[r²SCAN+rVV10] Ag2BiAlSe4 (Pmn21, no. 31): hole mass (along a) = 0.38 m_e, hole mass (along b) = 0.78 m_e, hole mass (along c) = 2.2 m_e
[r²SCAN+rVV10] C12H21NO (P-1, no. 2): hole mass (at 2° from a) = 6.6 m_e, hole mass (at 3° from the normal to the ab plane) = 45 m_e
[r²SCAN+rVV10] C6H7NO5 (P-1, no. 2): hole mass (at 21° from [111]) = 7.1 m_e, hole mass (at 17° from b) = 9.4 m_e, hole mass (at 12° from [10−1]) = 24 m_e
[r2SCAN meta-GGA] Sm3BeCrS7 (P63, no. 173): hole mass (in the ab plane) = 1.4 m_e, hole mass (along c) = 0.71 m_e
[r2SCAN meta-GGA] KVO2(SO4)·3H2O (P21, no. 4): hole mass (along b) = 26 m_e, hole mass (at 3° from a) = 30 m_e
[r²SCAN+rVV10] Ba2CuBr6 (P21/c): hole mass (at 2° from the normal to the ab plane) = 2.1 m_e, hole mass (along b) = 6.9 m_e, hole mass (at 2° from a) = 7.9 m_e
[r²SCAN+rVV10] C6H6N4O (P21/c, no. 14): hole mass (at 6° from the normal to the bc plane) = 0.75 m_e, hole mass (at 6° from c) = 3.3 m_e, hole mass (along b) = 4.9 m_e
[r²SCAN+rVV10] As2SeS2 (R-3m, no. 166): hole mass (in the ab plane) = 0.59 m_e, hole mass (along c) = 0.52 m_e
[r2SCAN meta-GGA] CaAg2GeF8 (P2/m, no. 10): hole mass (along b) = 5.1 m_e, hole mass (at 16° from [101]) = 42 m_e
[r²SCAN+rVV10] alpha-zirconium nitride bromide: hole mass (along a) = 0.41 m_e, hole mass (along b) = 0.94 m_e, hole mass (along c) = 11 m_e
[r2SCAN meta-GGA] Na4CmO4 (C2/m, no. 12): hole mass (along b) = 1.4 m_e, hole mass (at 5° from a) = 14 m_e
[r²SCAN+rVV10] C15H13N3O4 (P21): hole mass (along b) = 4.9 m_e, hole mass (at 24° from [101]) = 48 m_e
[r²SCAN+rVV10] KSrPS4 (Pnma, no. 62): hole mass (along b) = 0.48 m_e, hole mass (along c) = 4.2 m_e, hole mass (along a) = 12 m_e
[r²SCAN+rVV10] HgCdS2 (P-4m2, no. 115): hole mass (in the ab plane) = 0.78 m_e, hole mass (along c) = 0.78 m_e
[r²SCAN+rVV10] C14H14O3 (P21, no. 4): hole mass (along b) = 7.5 m_e, hole mass (along a) = 13 m_e
[r2SCAN meta-GGA] K4Cu4OCl10 (C2/c): hole mass (along c) = 7.7 m_e
[r²SCAN+rVV10] K2CaCdBi2 (Ibam, no. 72): hole mass (along c) = 0.66 m_e, hole mass (along a) = 1.2 m_e, hole mass (along b) = 30 m_e
[r2SCAN meta-GGA] TlAgHfS3 (P21/m, no. 11): hole mass (along b) = 0.49 m_e, hole mass (along [101]) = 1.4 m_e
[r2SCAN meta-GGA] Rb2BaMo2O8 (R-3m, no. 166): hole mass (in the ab plane) = 5.0 m_e, hole mass (along c) = 37 m_e
[r²SCAN+rVV10] Rb3OI (P63/mmc, no. 194): hole mass (in the ab plane) = 7.1 m_e, hole mass (along c) = 4.9 m_e
[r²SCAN+rVV10] BaInPbH (P3m1, no. 156): hole mass (in the ab plane) = 0.10 m_e, hole mass (along c) = 0.56 m_e
[r²SCAN+rVV10] Rb3TaPo3Se (R3m, no. 160): hole mass (in the ab plane) = 0.57 m_e, hole mass (along c) = 1.7 m_e
[r²SCAN+rVV10] C4H4AgF4N2NbO (Cmce, no. 64): hole mass (along a) = 1.2 m_e, hole mass (along b) = 2.9 m_e, hole mass (along c) = 3.0 m_e
[r²SCAN+rVV10] Tl2CdGeSe4 (I-42m, no. 121): hole mass (in the ab plane) = 0.41 m_e, hole mass (along c) = 2.9 m_e
[r²SCAN+rVV10] Cs3Cd2GeBr9 (P-3m1, no. 164): hole mass (in the ab plane) = 0.61 m_e, hole mass (along c) = 0.75 m_e
[r²SCAN+U] PbVO3 (P4mm): hole mass (in the ab plane) = 4.6 m_e
[r2SCAN meta-GGA] NaMg2InF8 (Cmmm): hole mass (along b) = 8.6 m_e, hole mass (along a) = 23 m_e
[r2SCAN meta-GGA] La5As2O10Cl (C2/m): hole mass (at 2° from c) = 3.4 m_e, hole mass (along b) = 8.3 m_e, hole mass (at 2° from the normal to the bc plane) = 13 m_e
[r2SCAN meta-GGA] CaVSeO6 (P-31c, no. 163): hole mass (in the ab plane) = 4.3 m_e
[r2SCAN meta-GGA] SrReO3 (C2/m, no. 12): hole mass (at 5° from c) = 1.6 m_e, hole mass (along b) = 2.4 m_e, hole mass (at 5° from the normal to the bc plane) = 17 m_e
[r²SCAN+rVV10] BaGd2S4 (Pnma, no. 62): hole mass (along a) = 0.63 m_e, hole mass (along c) = 1.8 m_e, hole mass (along b) = 2.5 m_e
[r2SCAN meta-GGA] Sn5O(PO4)6 (R-3, no. 148): hole mass (in the ab plane) = 9.6 m_e, hole mass (along c) = 7.2 m_e